Within r2SCAN, HfNiAl (space group No. 189) is found to have a magnetic moment of 0.00 μB per formula unit.